formula  space group  functional  remark  result
Ga2Zn4La  #65  HSE06  -  conventional cell volume (14 atoms) 258.7 Å³
ordered SnS0.4Se0.4Te0.2  #160  GAM  doubtful: it relaxed to a cell whose proportions differ from the given one's by over 8%  unit-cell volume (hexagonal axes, 30 atoms) 992.7 Å³; volume per atom 33.09 Å³
AlTa  #221  PBE  -  unit cell volume 33.53 Å³; number of atoms in the cell 2
La3BaTe4  #65  r²SCAN+rVV10  -  unit cell volume 569.1 Å³; number of formula units Z 2
KNa2Se3  #38  PBE  -  conventional cell volume (24 atoms) 715.8 Å³
Al15Cu8SiO32  #12  r²SCAN+U  -  cell volume 1046 Å³; number of atoms in the cell 112
wolframite-type NbScO4  #13  HSE06  -  volume of the conventional unit cell (12 atoms) 138.7 Å³; volume per atom 11.56 Å³
LiLaCdAs2  Pmmm  r2SCAN  -  unit cell volume 109.6 Å³; number of atoms in the cell 5
ordered GaTe0.5S0.5  #166  MACE-MPA-0 (machine-learned potential)  -  cell volume V (hexagonal axes) 270.5 Å³; number of atoms in the cell 12
NiC3P4  I-42m  MACE-MPA-0 (machine-learned potential)  -  volume of the unit cell (Z = 2) 181.8 Å³
Cd4Rh3Ru3Cr2  #47  MACE-MPA-0 (machine-learned potential)  -  conventional cell volume (12 atoms) 188.8 Å³
Hf4Ca3SrSb8  #166  r2SCAN  -  unit cell volume (hexagonal axes) 1370 Å³; number of formula units Z 3